Calculated properties

Q: What does PBEsol give for Na<sub>5</sub>BrI<sub>4</sub> (I4/mmm)?
A: The static dielectric constant is 8.5.

Task: estimate the r2SCAN result for LiIBr2 (P63/mmc) (remark: doubtful).
Answer: static dielectric constant 14.4

Q: What does r2SCAN give for TiIrZnAl (F-43m)?
A: The static dielectric constant is 51.8.

Q: What does r2SCAN give for Ca<sub>2</sub>CuZn<sub>2</sub>P<sub>3</sub> (P6<sub>3</sub>/mmc)?
A: The static dielectric constant is 17.7.

Task: estimate the PBEsol result for NaAgIn<sub>2</sub>Se<sub>3</sub>Te (P1) (remark: doubtful).
Answer: static dielectric constant 11.5

In the lab, unstrained ZnTe (zincblende, F-43m) shows a static permittivity of 10.1 (single crystal, clamped).
Q: What does PBEsol give for ZnTe (F-43m) (+1.5% shear strain between [110] and [001]) (remark: doubtful)?
A: The static dielectric constant is 11.5.

Task: estimate the r2SCAN+U and HSE06 result for NiP<sub>2</sub>O<sub>6</sub> (C2/c).
Answer: static dielectric constant 5.8

Task: estimate the r2SCAN+U result for Ca4NiO6 (R-3c).
Answer: static dielectric constant 15.8